* AgNa2RbF8 in P-1: r2SCAN ΔE_hull 52 meV per atom, cohesive energy per atom 3.01 eV/atom, mass density 3.52 g/cm^3